DFT results

Ir12RuFe3 (#123) was studied in r²SCAN, where its E_above_hull equals 13 meV per atom, its cohesive energy of the solid equals 6.69 eV atom⁻¹, its DOS at EF equals 0.80 per eV per atom, its bare electronic specific heat coefficient γ equals 30.2 mJ/(mol K²), its density ρ equals 19.29 g/cc and its spin-orbit-corrected formation energy per atom equals -0.089 eV atom⁻¹.
SrIn2Bi2 (P63/mmc) was studied in r2SCAN+rVV10, where its E_above_hull equals 0.0 meV per atom, its cohesive energy of the solid equals 2.94 eV atom⁻¹, its DOS at EF equals 0.03 per eV per atom, its bare electronic specific heat coefficient γ equals 0.30 mJ/(mol K²), its density ρ equals 6.87 g/cc and its spin-orbit-corrected formation energy per atom equals -0.461 eV atom⁻¹.
Al9Cu11 (#12) was studied in r²SCAN, where its E_above_hull equals 6 meV per atom, its cohesive energy of the solid equals 3.99 eV atom⁻¹, its DOS at EF equals 0.22 per eV per atom, its bare electronic specific heat coefficient γ equals 10.4 mJ/(mol K²) and its density ρ equals 5.78 g/cc.
Nb5SrO8 (#83) was studied in r²SCAN, where its molar heat capacity at constant volume at 50 K equals 39 J/(mol K), its molar heat capacity at constant volume at 100 K equals 112 J/(mol K), its molar heat capacity at constant volume at 200 K equals 223 J/(mol K), its molar heat capacity at constant volume at 298 K equals 276 J/(mol K), its molar heat capacity at constant volume at 600 K equals 328 J/(mol K) and its molar heat capacity at constant volume at 1000 K equals 342 J/(mol K).
Within r²SCAN, FeB-type zirconium monosilicide (ZrSi) is found to have a specific heat capacity at room temperature of 0.374 J/(g K) and an electronic heat capacity of 0.4 J/(mol K).
Ga4CoSc5 (#123) (-1% biaxial strain in the (001) plane) was studied in PBEsol+DMFT, where its electronic specific heat coefficient equals 18.59 mJ/(mol K²).
Within r2SCAN+U, Ba2Mn(BO3)2 (R-3m) is found to have a molar heat capacity at constant volume at 50 K of 45 J/(mol K), a molar heat capacity at constant volume at 100 K of 102 J/(mol K), a molar heat capacity at constant volume at 200 K of 162 J/(mol K), a molar heat capacity at constant volume at 298 K of 194 J/(mol K), a molar heat capacity at constant volume at 600 K of 241 J/(mol K) and a molar heat capacity at constant volume at 1000 K of 260 J/(mol K).
ZnCuPuP2 (#156) was studied in r²SCAN, where its E_above_hull equals 0.0 meV per atom, its cohesive energy of the solid equals 3.87 eV atom⁻¹, its DOS at EF equals 0.09 per eV per atom, its bare electronic specific heat coefficient γ equals 1.05 mJ/(mol K²), its density ρ equals 7.97 g/cc and its spin-orbit-corrected formation energy per atom equals -0.785 eV atom⁻¹.
BiAlNb6 (#200) was studied in PBEsol+DMFT, where its electronic specific heat coefficient equals 35.944 mJ/(mol K²).
Within PBEsol+DMFT, the (010) surface of Li2NiO3 (C2/m) (8.4 Å film) is found to have an electronic specific heat coefficient of 24.198 mJ/(mol K²).
Within r²SCAN, TiCoIrZn (F-43m) is found to have an E_above_hull of 0.0 meV per atom, a cohesive energy of the solid of 5.05 eV atom⁻¹, a DOS at EF of 0.27 per eV per atom, a bare electronic specific heat coefficient γ of 2.52 mJ/(mol K²), a density ρ of 11.39 g/cc and a spin-orbit-corrected formation energy per atom of -0.542 eV atom⁻¹.
Within r²SCAN, Fe12Er2P7 (#6) is found to have an E_above_hull of 27 meV per atom, a DOS at EF of 0.48 per eV per atom, a bare electronic specific heat coefficient γ of 23.5 mJ/(mol K²), a density ρ of 7.63 g/cc and a M_tot (excl. 4f) of 3.83 μB per formula unit.
Within PET-OMAD, anharmonic (SCPH), at 300 K, on a structure that the potential relaxed and DFT didn't, Sr5As4 (Cmce) (temperature: 300) is found to have a volume at room temperature from SCPH with a machine-learned potential of 29.44 Å3/atom and a vibrational entropy at room temperature from SCPH with a machine-learning potential of 376.2 J/(mol K).
PtNi2Ge (#123) was studied in r²SCAN, where its E_above_hull equals 17 meV per atom, its cohesive energy of the solid equals 4.99 eV atom⁻¹, its DOS at EF equals 0.36 per eV per atom, its bare electronic specific heat coefficient γ equals 3.40 mJ/(mol K²), its density ρ equals 12.81 g/cc and its spin-orbit-corrected formation energy per atom equals -0.264 eV atom⁻¹.
Within r2SCAN+rVV10, a-Ge14Si36S50 (remark: a learned potential made the glass) is found to have a vibrational entropy at room temperature of 3.18 k_B per atom and a ZPE of 51.3 meV per atom.
Within r²SCAN, Al4CoY2Ge2 (#139) is found to have an E_above_hull of 0.0 meV per atom, a cohesive energy of the solid of 4.58 eV atom⁻¹, a DOS at EF of 0.20 per eV per atom, a bare electronic specific heat coefficient γ of 4.23 mJ/(mol K²) and a density ρ of 4.94 g/cc.
Within PBEsol+DMFT at 600 K with a fixed double counting, In2CrTi5 (#140) (double counting: fixed, bands: pbesol, kelvin: 600) is found to have a share of the density of states projected onto magnetic ions at the poorer gap edge in dynamical mean-field theory (0 if there is no gap or a wide band sets it) of 0.00 % and an electronic heat capacity coefficient by DMFT of 27.2 mJ/(mol K²).
SnInAg5 (#123) was studied in r²SCAN, where its E_above_hull equals 97 meV per atom, its cohesive energy of the solid equals 2.80 eV atom⁻¹, its DOS at EF equals 0.34 per eV per atom, its bare electronic specific heat coefficient γ equals 5.53 mJ/(mol K²), its density ρ equals 9.06 g/cc and its spin-orbit-corrected formation energy per atom equals 0.063 eV atom⁻¹.
Within PBEsol+DMFT, Cu2Co5 (#71) is found to have an electronic specific heat coefficient of 126.00 mJ/(mol K²).
Within PBEsol+DMFT, Ga2Al2CoFe2 (#69) (1 + 1 superlattice) is found to have an electronic specific heat coefficient of 7.735 mJ/(mol K²).
Within r²SCAN, Ga2AgMg2 (#12) is found to have an E_above_hull of 42 meV per atom, a cohesive energy of the solid of 2.53 eV atom⁻¹, a DOS at EF of 0.28 per eV per atom, a bare electronic specific heat coefficient γ of 3.35 mJ/(mol K²) and a density ρ of 5.22 g/cc.
Y12Fe6Ge (Im-3) was studied in r²SCAN, where its E_above_hull equals 125 meV per atom, its cohesive energy of the solid equals 4.29 eV atom⁻¹, its DOS at EF equals 0.88 per eV per atom, its bare electronic specific heat coefficient γ equals 39.3 mJ/(mol K²) and its density ρ equals 5.25 g/cc.
Within r2SCAN+U, OsMn2TlO8 (#65) is found to have an E_above_hull of 121 meV per atom, a DOS at EF of 0.24 per eV per atom, a bare electronic specific heat coefficient γ of 6.8 mJ/(mol K²), a density ρ of 7.88 g/cc and a spin-orbit-corrected formation energy per atom of -1.381 eV atom⁻¹.
Sr2NiZn (R3m) was studied in r2SCAN+rVV10, where its E_above_hull equals 7 meV per atom, its cohesive energy of the solid equals 2.75 eV atom⁻¹, its DOS at EF equals 0.62 per eV per atom, its bare electronic specific heat coefficient γ equals 5.88 mJ/(mol K²) and its density ρ equals 4.04 g/cc.
Ga4NiLu (#63) was studied in r²SCAN, where its E_above_hull equals 0.0 meV per atom, its cohesive energy of the solid equals 3.90 eV atom⁻¹, its DOS at EF equals 0.27 per eV per atom, its bare electronic specific heat coefficient γ equals 3.90 mJ/(mol K²) and its density ρ equals 8.71 g/cc.
SrMg(CO3)2 (R-3) was studied in r²SCAN, where its molar heat capacity at constant volume at 50 K equals 31 J/(mol K), its molar heat capacity at constant volume at 100 K equals 75 J/(mol K), its molar heat capacity at constant volume at 200 K equals 127 J/(mol K), its molar heat capacity at constant volume at 298 K equals 156 J/(mol K), its molar heat capacity at constant volume at 600 K equals 206 J/(mol K) and its molar heat capacity at constant volume at 1000 K equals 230 J/(mol K).
TaW3B4 (Pmm2) was studied in r²SCAN, where its E_above_hull equals 11 meV per atom, its cohesive energy of the solid equals 7.58 eV atom⁻¹, its DOS at EF equals 0.31 per eV per atom, its bare electronic specific heat coefficient γ equals 5.92 mJ/(mol K²), its density ρ equals 15.26 g/cc and its spin-orbit-corrected formation energy per atom equals -0.483 eV atom⁻¹.
Ga4Ag3 (#12) was studied in r²SCAN, where its E_above_hull equals 82 meV per atom, its cohesive energy of the solid equals 2.78 eV atom⁻¹, its DOS at EF equals 0.29 per eV per atom, its bare electronic specific heat coefficient γ equals 4.76 mJ/(mol K²) and its density ρ equals 7.97 g/cc.
Within PBEsol+DMFT, β-MoGe2 (I4/mmm) (-0.8% uniaxial strain along [001]) is found to have an electronic specific heat coefficient of 1.023 mJ/(mol K²).
SrSbF5 (#57) was studied in r²SCAN, where its phonon entropy at 50 K equals 23.1 J/(mol K), its phonon entropy at 100 K equals 67.2 J/(mol K), its phonon entropy at 200 K equals 145.6 J/(mol K), its phonon entropy at 298 K equals 203.7 J/(mol K), its phonon entropy at 600 K equals 317.1 J/(mol K) and its phonon entropy at 1000 K equals 404.6 J/(mol K).
SnLaSr2Se5 (#36) was studied in r2SCAN+rVV10, where its E_above_hull equals 100 meV per atom, its cohesive energy of the solid equals 4.54 eV atom⁻¹, its DOS at EF equals 0.23 per eV per atom, its bare electronic specific heat coefficient γ equals 4.86 mJ/(mol K²), its density ρ equals 5.27 g/cc and its spin-orbit-corrected formation energy per atom equals -1.754 eV atom⁻¹.
Within r2SCAN+rVV10, a-Si43.4N51.9H4.7 (2.8 g/cc) (remark: a learned potential made the glass) is found to have a vibrational entropy at room temperature of 1.23 k_B per atom and a ZPE of 112 meV per atom.